We ran DFT (PBE) on G-phase Zr₆Co₇Al₁₆ and found that its net magnetic moment is 1.91 μB/formula unit.
We ran DFT (r2SCAN) on Mn2PdCuSb2 (space group R3m) and found that its net magnetic moment is 9.05 μB/formula unit.